Crystal  Space group  Case  observed  Theory  Remark  Result
CdPSbSr2  #36  -  -  G₀W₀@r2SCAN  -  Nv*K* (holes, G_0W_0) 1.5; hole mass mh at the G_0W_0 level (min. over directions) 0.24 m_e; G₀W₀ quasiparticle hole mass in the direction of largest mass 2.00 m_e; assured hole complexity factor (G0W0) 1.5; assured hole DOS mass mdh from single-shot GW 0.71 m_e
ordered CdS0.5Se0.5  #115  -  -  HSE  -  theoretical smallest valence-to-conduction band gap at the same k-point 1.749 eV
K3O8Se2Tl  #164  -  -  r²SCAN  -  electron effective mass m* 0.57 m_e
Cu2LaP2  #139  -  -  HSE  -  theoretical energy band gap 0.00 eV
BiF6Ru  #148  -  -  r2SCAN and HSE06  -  low-frequency dielectric constant 9.2
AlAsO4 (aluminum orthoarsenate)  #152  +1.5% biaxial strain in the (0001) plane  unstrained AlAsO4 (trigonal, P3121): refractive index = 1.596 (at 589.6 nm)  HSE06+BSE  -  exciton binding energy (lowest direct state) 1.545 eV; energy of the lowest optically active exciton 5.209 eV; BSE refractive index at 589 nm 1.650
OPS  #139  -  -  GGA-PBEsol  -  cell volume per atom 13.1 Å3/atom
Bi2BrGdO4  #123  -  -  r²SCAN  -  net spin moment 0.00 μ_B/atom
Bi4InS7(001) surface  #8  outermost layer Bi, subsurface S and, on the other side, outermost layer S, subsurface Bi  -  r2SCAN+rVV10  -  surface energy γ̄ (mean of top and bottom surfaces) 0.34 J/m²; mean tensile surface stress averaged over in-plane directions 0.3 N/m
CaIn2Mg  #123  -  -  r²SCAN  -  EFG tensor eigenvalue Vzz for Ca -0.25 ×10²¹ V/m²; (Vxx − Vyy)/Vzz at the Ca site 0.00; size of the Ca NMR quadrupolar coupling CQ 0.248 MHz; highest pure quadrupole resonance frequency of calcium 0.053 MHz; EFG tensor eigenvalue Vzz for Mg 0.26 ×10²¹ V/m²; (Vxx − Vyy)/Vzz at the Mg site 0.00
NaRb2N  C2  -  -  WC  -  lowest zone-center optical phonon frequency (negative if imaginary) 55.41 cm^-1
BiF8KSr2  #139  -  -  r²SCAN  -  electron effective mass m* 2.20 m_e
AgCu2SbS4  I-42m  S vacancy, in the growth that favours it most  -  r2SCAN with HSE06 band edges  further charges may be stable  formation energy with the Fermi level at midgap 0.65 eV
wurtzite CdS  P63mc  +1% uniaxial strain along [1-100]  -  GGA-PBEsol  -  energy relative to the unstrained structure 0.374 meV atom⁻¹; uniaxial stress σ (positive in tension) 0.499 GPa
FeGeMn4  #65  -  -  r²SCAN  -  hyperbolic bandwidth 0.08 eV; chroma C* 6; lightness in CIE L*a*b* colour space 81; a* value -1; CIELAB b* 5; smallest eigenvalue of the plasma frequency tensor 0.89 eV
AgCLa3  #12  -  -  r²SCAN  -  elastic constant C44 23.4 GPa; elastic constant C55 16.7 GPa; elastic constant C66 11.7 GPa; elastic constant C15 -4.0 GPa; elastic constant C25 -2.7 GPa; elastic constant C35 -6.0 GPa
Ga2Ni2Ti  #59  -  -  r²SCAN  -  unscreened plasma frequency 3.69 eV; root mean square (RMS) electron velocity on the Fermi surface 4.19 ×10⁵ m/s; λ × ρ0 16.2 ×10⁻¹⁶ Ω m²; smallest principal plasma frequency 1.72 eV; ħω_p (max) 4.58 eV; resistivity–mean free path product along the best axis 10.9 ×10⁻¹⁶ Ω m²
MgO (magnesium monoxide)  #225  Ga_Mg–F_O center  -  r²SCAN  -  lowest energy found at a separation of 3.64 Å relative to the nearest-neighbor pair (charge state +2) -0.26 eV; lowest energy found at a separation of 4.7 Å relative to the nearest-neighbor pair (charge state +2) -0.27 eV
SrMg2P2  P-3m1  -  -  r2SCAN + SOC  -  intrinsic carrier concentration at 900 K 2.4e+15 cm⁻³
F6TiW  #2  -  -  r²SCAN  -  theoretical energy band gap 0.64 eV
TaSe2 (tantalum(IV) selenide)  #42  -2% biaxial strain in the (010) plane  unstrained TaSe2 (2H, P63/mmc): band gap = 0 eV (a metal, no gap)  optB88-vdW  -  theoretical energy band gap 0.00 eV
Mg14VZn  #187  -  -  r²SCAN  -  largest local spin moment inside an integration sphere 3.07 μ_B
BiBr6KSr  #149  -  -  PET-OMAD-S (machine-learned potential)  -  stiffness matrix element C44 4.01 GPa; ν_VRH 0.362; isotropic aggregate VP 1.992 km/s; speed of sound (shear waves, polycrystal) 0.927 km/s; Debye temperature from elastic constants 92.11 K
Ag5Al  P-62m  -  -  r²SCAN  -  interband part of Im ε(ω) at a photon energy of 3 eV 3.3; interband part of Im ε(ω) at a photon energy of 5 eV 4.0
Bi2HgSn2(100) surface  #2  8.8 Å film  -  GGA-PBEsol  -  surface energy 0.41 J/m²
Se5Zr  #63  electrons as charge carriers  -  HSE06 + SOC  -  Seebeck coefficient α for a doping density of 1e+18/cm³ at 600 K -43 μV/K; Seebeck coefficient α for a doping density of 1e+19/cm³ at 600 K -195 μV/K; Seebeck coefficient α for a doping density of 1e+20/cm³ at 600 K -133 μV/K; Seebeck coefficient α for a doping density of 1e+21/cm³ at 600 K -29 μV/K
S5Y6Zn  #12  -  -  r²SCAN  -  bandwidth of hyperbolic dispersion 0.00 eV; ⟨ε2^inter⟩ (800–2500 nm) 23
CrFeIr2  Pmmm  -  -  r²SCAN  -  mean Bader effective charge QB of Cr 1.01 e; mean Bader effective charge QB of Fe 0.68 e; mean Bader effective charge QB of Ir -0.84 e
ordered MgTe0.75S0.25  #8  -  -  HSE  without LO-TO splitting  highest-frequency Γ mode without LO–TO splitting 309 cm^-1
Cs2Pb2Te2Se  C2/m  -  -  r2SCAN+rVV10 shifted to the HSE06 gap  -  theoretical onset–gap separation (E_onset − E_gap) 0.51 eV; direct-transition absorption onset at α = 10 × 10⁴ cm⁻¹ 2.04 eV; direct contribution to the absorption coefficient at 589 nm 11 per μm; theoretical maximum power conversion efficiency of a 0.5 μm thick solar cell from direct absorption 18.1 %
CdSSeZn  #115  P_S defect, 1 in 8  -  r²SCAN  -  substitution energy 2.43 eV
AsBa2MgP  #36  electrons as charge carriers  -  r2SCAN + SOC  -  Seebeck coefficient α for a doping density of 1e+18/cm³ at 900 K -580 μV/K; Seebeck coefficient α for a doping density of 1e+19/cm³ at 900 K -384 μV/K; Seebeck coefficient α for a doping density of 1e+20/cm³ at 900 K -205 μV/K; Seebeck coefficient α for a doping density of 1e+21/cm³ at 900 K -96 μV/K